Calculated properties

| Compound | Space group | Method | Result |
|---|---|---|---|
| MnRhPdPt | Pmmm | DFT-r2SCAN | maximum local spin magnetic moment μ_spin within a sphere 4.03 μ_B |
| FeNbO4 | Pnc2 | r2SCAN+U | maximum local spin magnetic moment μ_spin within a sphere 4.00 μ_B; avg. spin splitting (VBM − 1 eV to VBM) 0.058 eV; mean spin-splitting energy over the first 1 eV of the unoccupied bands 0.033 eV; E(best non-AM order) − E(best AM order) 0.6 meV per magnetic atom |